DFT results

melt-quenched amorphous Ge-Se-Sb (36 at.% Se and 26 at.% Sb, balance Ge) by r²SCAN with HSE06's shift (remark: a learned potential made the glass) → refractive index n at λ = 1550 nm 4.469
melt-quenched amorphous Ge-As-Te (31 at.% As and 30 at.% Te, balance Ge) by r²SCAN with HSE06's shift (remark: a learned potential made the glass) → refractive index n at λ = 1550 nm 4.694